Computed values

MgB$_9$N (R$\bar{3}$m, no. 166), silicon on the nitrogen site, under the most favorable growth conditions for the defect by r²SCAN with HSE06 band edges (remark: further charges may be stable) → formation energy with Fermi level at valence band top (charge +1) 2.99 eV, formation energy with Fermi level at valence band top (charge 0) 4.04 eV, formation energy with Fermi level at valence band top (charge -1) 6.17 eV
Ba$_2$AgSb (Fm$\bar{3}$m, no. 225), tellurium on the antimony site, under the most favorable growth conditions for the defect by r²SCAN+rVV10 with HSE06 band edges → formation energy with Fermi level at valence band top (charge +1) 0.77 eV, formation energy with Fermi level at valence band top (charge 0) 1.25 eV
α′-Ga$_2$S$_3$ (Cc, no. 9), phosphorus on the sulfur site, 4a position (0.36, 0.41, 0.12), optimal growth conditions for forming this defect by r²SCAN with HSE06 band edges → formation energy with Fermi level at valence band top (charge +2) 1.26 eV, formation energy with Fermi level at valence band top (charge +1) 1.19 eV, formation energy with Fermi level at valence band top (charge 0) 1.31 eV, formation energy with Fermi level at valence band top (charge -1) 2.17 eV
Ta$_2$Pd$_3$Se$_8$ (Pbam, no. 55), interstitial selenium, under the most favorable growth conditions for the defect by r²SCAN with HSE06 band edges → formation energy with Fermi level at valence band top (charge +2) 1.00 eV, formation energy with Fermi level at valence band top (charge +1) 1.04 eV, formation energy with Fermi level at valence band top (charge 0) 1.15 eV, formation energy with Fermi level at valence band top (charge -1) 2.81 eV
HgTe (P3$_2$21, no. 154), interstitial mercury, under the most favorable growth conditions for the defect by r²SCAN+rVV10 with HSE06 band edges (remark: further charges may be stable) → formation energy with Fermi level at valence band top (charge +2) -0.23 eV, formation energy with Fermi level at valence band top (charge +1) 0.70 eV, formation energy with Fermi level at valence band top (charge 0) 1.65 eV
Ba$_2$ScSbO$_6$ (Fm$\bar{3}$m, no. 225), scandium monovacancy, under the most favorable growth conditions for the defect by r²SCAN with HSE06 band edges (remark: further charges may be stable) → formation energy with Fermi level at valence band top (charge +2) 2.80 eV, formation energy with Fermi level at valence band top (charge +1) 3.68 eV, formation energy with Fermi level at valence band top (charge 0) 4.93 eV, formation energy with Fermi level at valence band top (charge -2) 6.93 eV, formation energy with Fermi level at valence band top (charge -3) 8.16 eV
rhombohedral WS$_2$, vanadium on the tungsten site, under the most favorable growth conditions for the defect by r²SCAN+rVV10 with HSE06 band edges → formation energy with Fermi level at valence band top (charge 0) 0.20 eV, formation energy with Fermi level at valence band top (charge -1) 0.29 eV
YAl$_7$N$_8$ (Cm, no. 8), oxygen on the nitrogen site, Wyckoff position 4b at (0.03, 0.27, 0.2), most favourable chemical potential limit for the defect by r²SCAN with HSE06 band edges → formation energy with Fermi level at valence band top (charge +1) -2.37 eV, formation energy with Fermi level at valence band top (charge -1) 5.89 eV, formation energy with Fermi level at valence band top (charge -2) 10.82 eV